Computed values

1. Mo₂O₃₅V₂W₈ (010) surface (P1̄, no. 2): r²SCAN+rVV10 (remark: a learned potential puts a cut that couldn't be used 0.38 J/m² lower) surface semilocal electron affinity 6.35 eV, surface semilocal ionisation energy 7.96 eV
2. AsK₇S₂ (211) surface (Ibam, no. 72): r²SCAN+rVV10 (remark: a learned potential puts a cut that couldn't be used 0.06 J/m² lower) surface semilocal electron affinity 1.04 eV, surface semilocal ionisation energy 2.10 eV
3. LuNaS₂ (101̄4) surface (R3̄m, no. 166): r²SCAN+rVV10 (remark: about 0.5 eV less on a face of like energy) surface semilocal electron affinity 2.84 eV, surface semilocal ionisation energy 5.44 eV
4. beta-GaHO₂ (010) surface: r²SCAN+rVV10 surface semilocal electron affinity 1.35 eV, surface semilocal ionisation energy 5.62 eV
5. Al₂As₃In (010) surface (Cc, no. 9): r²SCAN+rVV10 surface semilocal electron affinity 3.71 eV, surface semilocal ionisation energy 5.47 eV
6. chalcopyrite GeMgP₂ (110) surface: r²SCAN+rVV10 (remark: about 0.3 eV less on a face of like energy) surface semilocal electron affinity 3.84 eV, surface semilocal ionisation energy 5.52 eV
7. F₆PdZn (011̄2) surface (R3̄, no. 148): r²SCAN+rVV10 surface semilocal electron affinity 7.46 eV, surface semilocal ionisation energy 9.66 eV